With DFT (r2SCAN), we obtain for Mn6Fe7 [R-3m] a calculated energy gap of 0.00 eV.
Calculations on cubic IrNb₃ [Pm3̄n] with DFT (LDA) yield an average DOS within approximately ±0.2 eV of the Fermi level of 0.691 states/eV per atom.
Calculations on monoclinic FeCsAsF₆ [C2] with r2SCAN+U yield an As 4p orbital occupancy per atom of 1.3, an occupied As 4p band center relative to the valence band maximum of -6.35 eV, a F 2p orbital occupancy per atom of 5.6 and an occupied F 2p band center relative to the valence band maximum of -4.92 eV.
With HSE06+SOC, we obtain for electron transport in monoclinic CsCOF₃ [P2₁/c] a maximum power factor divided by relaxation time at 300 K of 3.1 ×10¹⁰ W/(m K² s), a maximum power factor divided by relaxation time at 600 K of 8.5 ×10¹⁰ W/(m K² s) and a maximum power factor divided by relaxation time at 900 K of 16 ×10¹⁰ W/(m K² s).
With DFT-PBEsol, we obtain for Ru3CoNiSi5 [P4mm] (at 8 GPa) an average volume per atom of 11.3 Å^3/atom.
Calculations on orthorhombic ZnMgLa₃ [Cmcm] with DFT (r2SCAN) yield a La 5d orbital occupancy per atom of 2.6, a mean energy of the filled lanthanum 5d states measured from the Fermi level of -1.13 eV, a La 4f orbital occupancy per atom of 0.1, a mean energy of the filled lanthanum 4f states measured from the Fermi level of -0.69 eV, a Zn 3d orbital occupancy per atom of 10 and a mean energy of the filled zinc 3d states measured from the Fermi level of -6.97 eV.
With DFT-PBEsol, we obtain for tetragonal Al₃Rh₂Nb [P4/mmm] an average DOS within approximately ±0.4 eV of the Fermi level of 0.379 states/eV per atom.
Calculations on LaIrAl [Pnma] with DFT (r2SCAN) yield a formation enthalpy of -0.87 eV atom⁻¹.
Calculations on hexagonal Ta₂Si [P6̄2m] with DFT (r2SCAN) yield a N(E_F) of 0.956 per eV per atom.
Calculations on a Se vacancy defect in cadmoselite (CdSe) with r2SCAN+rVV10 with HSE06 band edges (remark: further charges may be stable) yield an E(2+/0) - E_VBM of 0.86 eV and an E_CBM - E(2+/0) of 0.73 eV.
Calculations on orthorhombic MnZr₃B₇ [Cmcm] with DFT (r2SCAN) yield an electric field gradient V_zz at Mn of 4.95 ×10²¹ V/m², a (V_xx − V_yy)/V_zz at the Mn site of 0.28, a magnitude of the Mn quadrupole coupling constant of 39.5 MHz and a highest pure quadrupole resonance frequency of manganese of 11.7 MHz.
Calculations on tetragonal CdAg₂O₄ [I4₁/a] with hybrid DFT (HSE06) yield a calculated minimum direct energy gap of 2.15 eV and a calculated E_g (with SOC) of 2.16 eV.
Calculations on Ba2NiIrO6 [Fm-3m] with r2SCAN+U yield an average volume per atom of 13.1 Å^3/atom.
Calculations on monoclinic C₅H₅Cl₂CuNO [P2₁/c] with hybrid DFT (HSE06) yield a calculated energy gap of 3.16 eV.
With DFT (r2SCAN), we obtain for rhombohedral Al₂Fe₁₅Y₂ [R3̄m] an average Bader volume of Y of 14.8 Å^3, an average Bader volume of Fe of 14.4 Å^3 and an average Bader volume of Al of 10.6 Å^3.
Calculations on half-Heusler CoTiSb (-3% uniaxial strain along [110], other dimensions held) with hybrid DFT (HSE06) yield a calculated minimum direct band gap of 2.387 eV.
With hybrid DFT (HSE06), we obtain for triclinic YPSe₃S [P1̄] a calculated monolayer band gap of 2.40 eV.
Calculations on orthorhombic PuCuLiSe₃ [Cmcm] with DFT (r2SCAN) yield a ΔE to next VB (same spin) of 0.09 eV.
Calculations on orthorhombic Pt₂NiRb₂Se₄ [Fmmm] with r2SCAN+SOC yield a spin splitting ΔE_VB of 0.00 meV, a valence-band spin-splitting coefficient α of 0.00 eV Å, a conduction-band spin splitting of 0.00 meV and a conduction band spin splitting parameter α_c of 0.00 eV Å.
With DFT (r2SCAN), we obtain for orthorhombic AlPtMgLa [Amm2] an interband contribution to ε_2 at 3 eV of 12 and an interband contribution to ε_2 at 5 eV of 7.0.
With DFT (r2SCAN), we obtain for La2Cu2SnSi [P-6m2] a shear elastic modulus of 38.3 GPa, a Young modulus of 98.7 GPa, a Poisson's ratio σ of 0.29, a ρ_calc of 6.51 g/cm3, a bulk modulus of 75.4 GPa and a universal anisotropy factor A_U of 0.59.
Calculations on rhombohedral ZrPu₃Ca₄N₈ [R3̄m] with DFT (r2SCAN) yield a plutonium site moment of 3.67 μB and a zirconium site moment of 0.05 μB.
With r2SCAN+rVV10, we obtain for Ni5SbTe2 [I4/mmm] an unscreened Drude plasma frequency ħω_p of 3.81 eV, a lowest unscreened intraband plasma energy over electric-field directions of 1.58 eV, a ħω of the lowest plasmon of 17.07 eV, a localised surface plasmon Q factor (−ε_1/ε_2) for 633 nm light of 0.51, a percentage of solar radiation absorbed by an opaque slab of 42 % and a daylight transmittance of a 10 nm film of 36 %.
Calculations on orthorhombic CuGd₂CsTeS₃ [Cmcm] with r2SCAN+rVV10 yield an unsigned on-site spin magnetic moment (Gd, w/ SOC) of 6.93 μB.